Simulation summary

r²SCAN+rVV10 run on Br6InTl2Tm [#146] (remark: 4f levels left out) finished: energy above hull = 34 meV/atom, density = 5.60 g/cm³, formation energy with spin-orbit coupling = -1.317 eV/atom
r²SCAN+U run on V4OF11 [C2] finished: energy above hull = 4 meV/atom, density = 3.60 g/cm³